crystal, space group, functional, result
tetragonal γ-LiAlO₂, -, r2SCAN+D3(BJ)-ATM, volume of the unit cell 164.6 Å³; number of atoms in the cell 16
Ag2SeS, Cm, PET-OMat-S (machine-learned potential), unit-cell volume (8 atoms) 171.3 Å³; volume per atom 21.41 Å³
PtNiZn₃, C2/c, DFT (PBEsol), unit cell volume 259.4 Å³; number of atoms in the cell 20
Lu₃InS₆, R3, SevenNet-0 (machine-learned potential), volume of the unit cell (hexagonal axes) 711.5 Å³; number of atoms in the cell 30
pyrochlore La₂Hf₂O₇, -, revPBE+D3, unit-cell volume 1253 Å³; number of atoms in the cell 88
Hf₃ZrN₂, Immm, SevenNet-l3i5 (machine-learned potential), unit cell volume 378.2 Å³; number of formula units Z 4
Cu₂Au₈Al, C2/m, DFT (r2SCAN), unit cell volume 356.8 Å³; number of atoms in the cell 22
Rb3Pb2PaS6, C2/m, r2SCAN+rVV10, conventional cell volume 697.4 Å³; number of atoms in the cell 24
YRu2Ge2, I4/mmm, WC, cell volume (10 atoms) 175.8 Å³; volume per atom 17.58 Å³
Fe₂RuIn₃, P4/mmm, SevenNet-l3i5 (machine-learned potential), unit-cell volume 99.40 Å³; number of atoms in the cell 6
WTiO4, I-4m2, PET-OMAD-S (machine-learned potential), unit cell volume (Z = 2) 131.2 Å³
RuNiSi, F-43m, DFT (PBEsol), unit cell volume 162.2 Å³; number of atoms in the cell 12
RbAt2F, P4/mmm, r2SCAN+rVV10, unit-cell volume 146.5 Å³; number of formula units Z 1
KInO, C2/m, r2SCAN+rVV10, cell volume 266.6 Å³; number of formula units Z 4; volume per atom 22.22 Å³
MgY₂, P4/mmm, DFT (r2SCAN), cell volume V 178.6 Å³; number of formula units Z 2
HfTeI, P-1, r2SCAN+rVV10, unit cell volume (6 atoms) 191.5 Å³; volume per atom 31.91 Å³
CuSiF₆·4H₂O, P2₁/c, r2SCAN+U+rVV10, unit cell volume 343.2 Å³; number of atoms in the cell 40; volume per atom 8.580 Å³
TaSbO₅, C2/m, DFT (PBE), cell volume 395.6 Å³; number of formula units Z 4; volume per atom 14.13 Å³
Nb₃V₂CN₄, Amm2, PET-MAD-S 1.6 (machine-learned potential), volume of the conventional unit cell (Z = 2) 202.5 Å³
NbMoCo, Ima2, DFT (LDA), volume of the unit cell 168.8 Å³; number of atoms in the cell 12; volume per atom 14.06 Å³
In2Mo3O12, Pbcn, DFT (r2SCAN), unit cell volume 1261 Å³; number of atoms in the cell 68
TaVSi₆C₈, Pm, MACE-MPA-0 (machine-learned potential), cell volume V 177.5 Å³; number of atoms in the cell 16
YCuBC, P4/nmm, SOGGA11, conventional cell volume (Z = 2) 105.3 Å³
Sc₆GeTe₅, C2/m, DFT (PBEsol), cell volume 572.2 Å³; number of formula units Z 2